First-principles data

At the r2SCAN+rVV10 level, monoclinic Lu2OSe2 in #14 shows a cell volume V (20 atoms) of 421.6 Å³.
At the r2SCAN level, tetragonal Li2ScAlO4 in #119 shows a cell volume V (16 atoms) of 144.2 Å³ and a volume per atom of 9.010 Å³.
According to PBEsol, trigonal RbCsCd2As2 in #164 has a cell volume V of 196.7 Å³ and a number of formula units Z of 1.
According to PBE, rhombohedral La2Cu11Ga6 in #166 has a cell volume V (hexagonal axes, Z = 3) of 883.5 Å³.
According to PBEsol, bcc Rb has a cell volume V (2 atoms) of 172.7 Å³.
According to PBEsol, monoclinic CdHgVO4 in #8 has a cell volume V of 187.2 Å³ and a number of atoms in the cell of 14.
According to PBE, trigonal Ca9Sn2GeO3 in #164 has a cell volume V (15 atoms) of 334.7 Å³.
At the r2SCAN level, tetragonal Ga2Se2Te in #109 shows a cell volume V of 583.5 Å³ and a number of formula units Z of 4.
At the revPBE+D3 level, orthorhombic Rb(H2SeO3)(HSeO3) in #19 shows a cell volume V (48 atoms) of 681.6 Å³ and a volume per atom of 14.20 Å³.
According to PBEsol, trigonal ZnTiN2 in #156 has a cell volume V (Z = 1) of 41.72 Å³.
At the MACE-MPA-0 (machine-learned potential) level, HfGe3Zr4N2 in Fmmm (remark: doubtful: it relaxed to a cell whose proportions differ from the given one's by over 8%) shows a cell volume V of 714.0 Å³ and a number of formula units Z of 4.
At the HSE06 level, cubic LiCuSe in #216 shows a cell volume V of 200.0 Å³ and a number of formula units Z of 4.
According to PBEsol, trigonal Hg3Mg3SSe5 in #156 has a cell volume V of 324.2 Å³ and a number of formula units Z of 1.
According to PBE, ScNi2Si2 in I4/mmm has a cell volume V (Z = 2) of 140.1 Å³.
At the SevenNet-l3i5+D3(BJ) (machine-learned potential) level, orthorhombic Pb3ZrTi2O9 in #65 shows a cell volume V of 394.3 Å³, a number of formula units Z of 2 and a volume per atom of 13.14 Å³.
At the r2SCAN level, rhombohedral Ti2Co3Ir in #166 shows a cell volume V (hexagonal axes, 18 atoms) of 231.2 Å³ and a volume per atom of 12.84 Å³.
At the r2SCAN level, orthorhombic BeAl2O4 in #74 shows a cell volume V of 686.3 Å³ and a number of formula units Z of 12.
At the rev-vdW-DF2 level, monoclinic Ge2Bi2S2Te3 in #8 shows a cell volume V (Z = 2) of 515.3 Å³ and a volume per atom of 28.63 Å³.
At the MACE-MPA-0 (machine-learned potential) level, monoclinic MgZnW2O8 in #3 shows a cell volume V of 138.7 Å³ and a number of atoms in the cell of 12.
According to r2SCAN, CsNdTe2 in R-3m has a cell volume V (hexagonal axes, 12 atoms) of 505.7 Å³ and a volume per atom of 42.14 Å³.
According to r2SCAN, tetragonal Ti2Fe4BeAl in #123 has a cell volume V of 99.28 Å³ and a number of atoms in the cell of 8.
At the LDA level, orthorhombic CaSnO3 in #62 shows a cell volume V (Z = 4) of 239.4 Å³ and a volume per atom of 11.97 Å³.
At the PET-OMAD-S (machine-learned potential) level, Zr4CP4 in I4/mmm shows a cell volume V (18 atoms) of 424.5 Å³ and a volume per atom of 23.58 Å³.
At the SevenNet-l3i5 (machine-learned potential) level, monoclinic Ti8MnWCo2 in #12 shows a cell volume V (24 atoms) of 355.3 Å³.
At the r2SCAN level, trigonal Pb2GeSn in #156 shows a cell volume V of 280.6 Å³ and a number of formula units Z of 2.
At the r2SCAN level, hexagonal DyNiAl in #189 shows a cell volume V (Z = 3) of 160.2 Å³.
According to HSE06, orthorhombic VSn2 in #70 has a cell volume V (Z = 16) of 950.8 Å³ and a volume per atom of 19.81 Å³.
At the PBEsol level, orthorhombic Sr4AgCu3 in #25 shows a cell volume V of 223.2 Å³ and a number of atoms in the cell of 8.
At the r2SCAN+rVV10 level, rhombohedral AgPbBr3 in #161 shows a cell volume V (hexagonal axes) of 934.2 Å³, a number of formula units Z of 6 and a volume per atom of 31.14 Å³.
According to HSE06, orthorhombic Hf2Co3NiSi4 in #21 has a cell volume V of 261.3 Å³ and a number of formula units Z of 2.
According to r2SCAN, orthorhombic TiMoIr2Co4 in #38 has a cell volume V of 198.1 Å³ and a number of atoms in the cell of 16.
At the PBEsol level, rock-salt ScSb shows a cell volume V of 195.5 Å³ and a number of formula units Z of 4.